Calculated properties

HSE06 gives thallium difluorophosphate (I4_1) a theoretical energy band gap of 5.79 eV.